With r²SCAN+D4, we obtain for α-CF4 [C2/c] (at 4 GPa) (remark: doubtful) a hole effective mass (harmonic mean over directions) of 7.721 m₀.
Calculations on BiSrCs [No. 129] with mBJ yield a hole effective mass (harmonic mean over directions) of 1.292 m₀ and a median photon energy of the optical transitions of 3.601 eV.
With MGGAC, we obtain for BiCu2LaO2Se2 [No. 99] (remark: doubtful) a hole effective mass (harmonic mean over directions) of 1.386 m₀.
With DFT-PBEsol, we obtain for TlNaBi2Ti4O12 [Amm2] (remark: doubtful) a hole effective mass (harmonic mean over directions) of 1.126 m₀.
With PBEsol+D3, we obtain for Ag3Cs3P2 [No. 166] a hole effective mass (harmonic mean over directions) of 1.207 m₀.
With rSCAN, we obtain for Sn2CaSe3 [No. 164] a hole effective mass (harmonic mean over directions) of 0.170 m₀ and a median photon energy of the optical transitions of 3.261 eV.
Calculations on AlGaInPTe3 [No. 8] with DFT-HSE06 (remark: doubtful) yield a hole effective mass (harmonic mean over directions) of 0.391 m₀.
Calculations on CoPbKH6 [No. 8] with DFT-HSE06 (remark: doubtful) yield a hole effective mass (harmonic mean over directions) of 1.184 m₀.
Calculations on MnMgH6 [No. 149] with TASK (remark: not the ground state) yield a hole effective mass (harmonic mean over directions) of 0.760 m₀ and a maximum local spin moment of 3.313 μ_B.
With mBEEF, we obtain for SnO (tin monoxide) [No. 64] (under 6 GPa) a hole effective mass (harmonic mean over directions) of 0.759 m₀.
With optB88-vdW, we obtain for In2Li2STe3 [No. 5] a hole effective mass (harmonic mean over directions) of 0.366 m₀.
With mTASK, we obtain for CaNaTeI [No. 160] a hole effective mass (harmonic mean over directions) of 0.908 m₀.
With vdW-DF2, we obtain for Ge3H12GaN [No. 160] (remark: doubtful) a hole effective mass (harmonic mean over directions) of 2.351 m₀.
Calculations on MgRb2Po2 [No. 72] with DFT-PBEsol yield a hole effective mass (harmonic mean over directions) of 1.194 m₀.
Calculations on Pb3SSeTe [C2/m] with DFT (LDA) yield a hole effective mass (harmonic mean over directions) of 0.131 m₀.
With r²SCAN+D3(BJ), we obtain for SnGeSSe3 [No. 156] a hole effective mass (harmonic mean over directions) of 0.437 m₀.
Calculations on Nb3TeI7 [P3m1] (+0.8% uniaxial strain along [11-20]) with rev-vdW-DF2 (remark: doubtful) yield a hole effective mass (harmonic mean over directions) of 2.345 m₀.
With DFT-PBEsol, we obtain for Cu4UO5 [I4/m] (remark: doubtful) a hole effective mass (harmonic mean over directions) of 2.229 m₀.
With DFT-PBEsol, we obtain for KRbSe6At2 [No. 146] (remark: doubtful) a hole effective mass (harmonic mean over directions) of 0.789 m₀.
Calculations on W4Zn3MgO16 [No. 3] with r²SCAN+D3(BJ)-ATM (remark: doubtful) yield a hole effective mass (harmonic mean over directions) of 2.668 m₀.
Calculations on Al4InSb2P3 [No. 8] with PBEsol+D3(BJ) (remark: doubtful) yield a hole effective mass (harmonic mean over directions) of 0.355 m₀.
With DFT (LDA), we obtain for RbIF [No. 139] a hole effective mass (harmonic mean over directions) of 0.991 m₀.
Calculations on Cd2GeTe4 [No. 82] with DFT-r2SCAN yield a hole effective mass (harmonic mean over directions) of 0.238 m₀.
Calculations on B2Al3N4P [No. 119] with TM yield a hole effective mass (harmonic mean over directions) of 0.470 m₀.
With DFT-r2SCAN, we obtain for NaLa2C3O9F [P-6m2] (remark: doubtful) a hole effective mass (harmonic mean over directions) of 1.982 m₀.
Calculations on RbCsHOCl [No. 1] with DFT-r2SCAN (remark: doubtful) yield a hole effective mass (harmonic mean over directions) of 2.238 m₀.
Calculations on AgGaO2 [Pna21] (-1% biaxial strain in the (100) plane) with DFT-r2SCAN (remark: doubtful: two programs disagree under PBEsol) yield a hole effective mass (harmonic mean over directions) of 3.395 m₀.
With optB88-vdW, we obtain for CH8N4O4S [P-1] (at 2 GPa) (remark: doubtful) a hole effective mass (harmonic mean over directions) of 7.226 m₀.
With DFT-r2SCAN, we obtain for TlAg2RbSe2 [No. 12] a hole effective mass (harmonic mean over directions) of 0.463 m₀ and an E_rel (reference: P-3m1 ordering, 25% unlike pairs) of 10.24 meV atom⁻¹.
Calculations on SrBaC4 [No. 2] with DFT-r2SCAN (remark: doubtful) yield a hole effective mass (harmonic mean over directions) of 4.190 m₀.
With rVV10, we obtain for ZrSnPtS4Se2 [Cm] (remark: doubtful: the gap is so narrow that the bands may be inverted) a hole effective mass (harmonic mean over directions) of 0.437 m₀.
With DFT-r2SCAN, we obtain for Nb3TaLi2Na2Te8 [No. 8] a hole effective mass (harmonic mean over directions) of 0.836 m₀ and an enthalpy of mixing ΔH_mix from the P-3m1 end members NaLiNb2Te4 and NaLiTa2Te4 of -0.680 meV atom⁻¹.